Computed values

When LaFeTeO6 (P-31c, #163) is calculated with r²SCAN+U, the total spin moment is 0.00 μB per formula unit.
When NaGeBr3 (R-3, #148) is calculated with vdW-DF-cx, the magnetic moment is 0.00 μB per formula unit.
When NaCd26Se26At (R3m, #160) is calculated with HSEsol, the magnetic moment is 0.00 μB per formula unit.
When ZnMnF6 (R-3, #148) is calculated with r²SCAN+rVV10, the total spin moment is 3.00 μB/formula unit.
We ran r²SCAN+D4 on SbCl2F3 (Cm, #8) and found that its total magnetic moment per formula unit is 0.00 μ_B.
We ran DFT-HSE06 on FePdAs (P4/nmm, #129) and found that its net moment is 3.24 μB/formula unit.
We ran MS2 on NaYbP2S6 (P-1, #2) (remark: in its own antiferromagnetic order) and found that its net moment per formula unit is 0.00 μB.
When VTeO3F (P21/m, #11) is calculated with PBE+U, the magnetic moment is 0.00 μB/formula unit.